At the r2SCAN meta-GGA level, CN3Ta4 [Pm-3m] shows a bulk modulus of 351 GPa.
According to r2SCAN+rVV10 with independent particles and HSE06's gap, where absorption reaches 1 per μm, patronite vanadium tetrasulfide (remark: by direct transitions alone, 0.27 eV above the indirect gap) has a photon energy at which absorption reaches 1 per μm of 2.74 eV.
According to r2SCAN meta-GGA, MgS2Zn [P3m1] has a mean phonon frequency (Mg) of 272 cm-1, a mean phonon frequency (Zn) of 141 cm-1 and a mean phonon frequency (S) of 254 cm-1.
At the r2SCAN meta-GGA level, MnAuSn [F-43m] shows a bulk modulus of 91 GPa.
At the r2SCAN meta-GGA level, InLa3NiS7 [P6_3] shows a mean Bader charge (La) of 1.96 e, a mean Bader charge (Ni) of 0.83 e, a mean Bader charge (In) of 1.32 e and a mean Bader charge (S) of -1.15 e.
At the r2SCAN+rVV10 level, C20H38N2O8 [P-1] shows a shear modulus of 6.4 GPa, a Young's modulus of 16.5 GPa, a Poisson ratio of 0.29, a density of 1.38 g/cm³, a hydrostatic bulk modulus of 12.7 GPa and a universal anisotropy index of 1.1.
According to r2SCAN meta-GGA, L21 FeGaNi2 has a mean Bader charge (Ni) of -0.36 e, a mean Bader charge (Fe) of 0.47 e and a mean Bader charge (Ga) of 0.25 e.
At the r2SCAN meta-GGA level, the (010) face of Ga2Mg2N4Sr [Cm] shows a surface energy of 1.67 J/m2.